Calculated properties

r²SCAN+rVV10 run on monolayer MoSe2 on In(001) finished: ideal work of separation (unrelaxed) = 0.413 J/m2, interfacial spacing = 3.243 angstrom, work function Φ of the contact = 4.064 eV, vacuum-level shift ΔE_vac upon sheet adsorption = 0.302 eV
r²SCAN+rVV10 run on ML WS2 in contact with W(110) finished: ideal work of separation (unrelaxed) = 1.54 J/m2, interfacial spacing = 2.38 angstrom, work function Φ of the contact = 4.90 eV, vacuum-level shift ΔE_vac upon sheet adsorption = -0.375 eV
r²SCAN+rVV10 run on ML HfSe2 in contact with TiSe2 finished: ideal work of separation (unrelaxed) = 0.250 J/m2, interfacial spacing = 3.399 angstrom, work function Φ of the contact = 5.512 eV, vacuum-level shift ΔE_vac upon sheet adsorption = -0.067 eV
r²SCAN+rVV10 run on ML ZrS3 in contact with CuZn(110) finished: ideal work of separation (unrelaxed) = 0.612 J/m2, interfacial spacing = 2.63 angstrom, work function Φ of the contact = 4.80 eV, vacuum-level shift ΔE_vac upon sheet adsorption = -0.133 eV
r²SCAN+rVV10 run on ML GaTe in contact with Sb(01-12) finished: ideal work of separation (unrelaxed) = 0.280 J/m2, interfacial spacing = 3.59 angstrom, work function Φ of the contact = 4.30 eV, vacuum-level shift ΔE_vac upon sheet adsorption = -0.0617 eV
r²SCAN+rVV10 run on ML BiOI in contact with Zn(0001) finished: ideal work of separation (unrelaxed) = 0.305 J/m2, interfacial spacing = 3.52 angstrom, work function Φ of the contact = 4.34 eV, vacuum-level shift ΔE_vac upon sheet adsorption = 0.111 eV
r²SCAN+rVV10 run on monolayer MoS2 on TaC(100) finished: ideal work of separation (unrelaxed) = 0.825 J/m2, interfacial spacing = 2.92 angstrom, work function Φ of the contact = 3.66 eV, vacuum-level shift ΔE_vac upon sheet adsorption = 0.774 eV
r²SCAN+rVV10 run on ML GeS in contact with Ta(111) (remark: the sheet didn't stay whole) finished: ideal work of separation (unrelaxed) = 5.938 J/m2, interfacial spacing = 0.782 angstrom, work function Φ of the contact = 3.917 eV, vacuum-level shift ΔE_vac upon sheet adsorption = 0.776 eV